First-principles data

compound & symmetry & case & functional & remark & result \\
\hline
Cs₂TaI₂Br₄ & I4/mmm & - & r2SCAN+rVV10 & - & net magnetic moment μ 0.1 Bohr magnetons per atom \\
Hf₃Al₃C₅(0001)/AlF₃(101̄1) & - & - & r2SCAN+rVV10 & this method failed a lab check: work of separation & work of separation W_sep 1.90 J m-2 \\
LaTa₂N₄ & Cmcm & - & r2SCAN meta-GGA & - & ratio of absorption cross-section to particle volume for a small sphere suspended in water at wavelengths of 400 to 700 nm 8.9 μm²/μm³; ratio of absorption cross-section to particle volume for a small sphere suspended in water at wavelengths of 700 to 1350 nm 7.6 μm²/μm³ \\
IrCo₃Ni & Imm2 & (010) in-plane biaxial strain of +2% & DFT (PBEsol) & - & net magnetic moment μ 0.0 Bohr magnetons per atom \\
InGa₃AlAs₅ & R3m & - & r2SCAN+D3(BJ) & - & electron effective mass m* 0.06 m_0 \\
ordered PuI₀.₅Br₁.₅ & C2/m & - & r2SCAN+rVV10 & - & E_above_hull 39 meV atom⁻¹; cohesive energy 3.89 eV atom⁻¹; calculated density 7.16 g cm⁻³ \\
Y₆Mg₅In & Cmmm & - & r2SCAN meta-GGA & - & ωp (E ∥ a) 3.4 eV; Drude plasma frequency along b 3.0 eV; plasma frequency ωp along c 2.8 eV \\
C₇H₇ClO₄ & P1̄ & - & r2SCAN+rVV10 shifted to the HSE06 gap & - & direct absorption onset at α = 1 μm⁻¹ 3.80 eV; calculated blueshift of the absorption onset from the bandgap 0.18 eV; direct absorption onset at α = 10 μm⁻¹ 3.93 eV; direct absorption coefficient at 589 nm 0.00 per μm; theoretical maximum power conversion efficiency of a 0.5 μm thick solar cell from direct absorption 0.3 % \\
CmTiO₄ & P2/c & - & r2SCAN meta-GGA & - & Cm-6d N(EF) in states per eV per Cm atom 0.031; Cm-5f N(EF) in states per eV per Cm atom 0.72; Ti 3d partial density of states at the Fermi level per eV per Ti atom 0.068; O 2p partial density of states at the Fermi level per eV per O atom 0.29 \\
Mg₂Ni₃Si Laves phase & - & - & r2SCAN meta-GGA & metallic, and in good metals electrons carry most of the heat & electronic thermal conductivity from the Wiedemann–Franz law at 300 K 55 W/(m·K); B/G 1.69; speed of sound (longitudinal) 6.80 km/s; vt 3.91 km/s; vm 4.35 km/s; Debye temperature 551 K; amorphous limit of the lattice thermal conductivity 1.5 W/(m·K) \\
dmitryivanovite (monocalcium aluminate) & - & free carriers (electrons) & HSE06 + SOC & - & Seebeck coefficient (1e+18 cm⁻³ doping, 900 K) -528 μV/K; Seebeck coefficient (1e+19 cm⁻³ doping, 900 K) -331 μV/K; Seebeck coefficient (1e+20 cm⁻³ doping, 900 K) -152 μV/K \\
Rb4KPu3O12 & Im-3m & - & r2SCAN meta-GGA & - & NN Pu–O separation 1.83 angstrom; NN K–O separation 2.54 angstrom; NN Rb–O separation 3.09 angstrom \\
γ-magnesium orthogermanate & - & (110) surface plane, outermost layer half a layer of MgO₂, subsurface MgGeO₂ & r2SCAN meta-GGA & - & calculated band gap at the surface 2.21 eV \\
SrPdPtP & Imm2 & - & r2SCAN meta-GGA & - & N(EF) with SOC 0.33 per eV per atom \\
Zr₃Ni₈Al & Cm & neutral vacant Zr site (Va_{Zr}) (next to 3 Al, 12 Ni and 1 Zr), 36-atom cell, μi = μi(pure element) & r2SCAN meta-GGA & - & E_form 2.0 eV \\
La₃Ag₂Al₇ & R3̄m & - & r2SCAN meta-GGA & - & interband ε2 at 0.5 eV 48; interband ε2 at 0.75 eV 36; interband ε2 at 1 eV 40; interband ε2 at 1.25 eV 36; interband ε2 at 1.5 eV 33; interband ε2 at 2 eV 31 \\
kyawthuite (BiSbO4) & C2/c & Cr on Sb's site & r2SCAN with HSE06 band edges & - & no. of unpaired electrons for defect charge +2 1; no. of unpaired electrons for defect charge +1 0.00; no. of unpaired electrons for defect charge 0 1; no. of unpaired electrons for defect charge -1 2; no. of unpaired electrons for defect charge -2 3 \\
AsCl₃ (arsenic trichloride) & R3̄ & under 1.5 GPa pressure & G0W0+BSE & - & EB of the lowest-lying direct exciton 1.094 eV; energy of the lowest optically active exciton 4.659 eV; BSE refractive index at 589 nm 1.975 \\
Pm-3m HoRh(110) on Ia-3 AgSbF6(110) & - & - & r2SCAN+rVV10 & - & minimum distance across the interface d_min 2.18 angstrom; interface dipole -1.90 eV \\
Y₂PtZn & Fm3̄m & - & r2SCAN meta-GGA & - & Drude plasma frequency 4.17 eV; √⟨v_F²⟩ 5.65 ×10⁵ m/s; ρ0 × λ 16.6 ×10⁻¹⁶ Ω m² \\
UMoO₆ (uranyl molybdate) & P2₁/c & - & r2SCAN meta-GGA & - & mean Bader charge on uranium atoms 3.13 e; mean Bader charge on molybdenum atoms 2.77 e; mean Bader charge on oxygen atoms -0.98 e \\
La₂Au₆Zn & P3̄m1 & - & r2SCAN meta-GGA & - & mean Bader charge on lanthanum atoms 1.73 e; mean Bader charge on gold atoms -0.66 e; mean Bader charge on zinc atoms 0.49 e \\
IrF₃(101̄4)/Lu₂Sn₂O₇(110) & - & - & r2SCAN+rVV10 & - & work of separation W_sep 2.15 J m-2; minimum distance across the interface d_min 1.99 angstrom; interface dipole 1.87 eV \\
CaBiFeO5 & P21/c & - & r2SCAN+U & - & E_above_hull 91 meV atom⁻¹; calculated density 5.21 g cm⁻³; formation enthalpy with spin-orbit coupling -1.728 eV atom⁻¹ \\